Computed values

[the bands' velocities (r2SCAN, with PBEsol's spin-orbit correction)] Y₃P₂Te (space group P3̄m1, trigonal), spin-orbit: if heavy: ħω_p (r²SCAN) = 3.39 eV
[the bands' velocities (r2SCAN, with PBEsol's spin-orbit correction)] Th₃Si₂Se (space group Immm, orthorhombic), spin-orbit: if heavy: ħω_p (r²SCAN) = 4.11 eV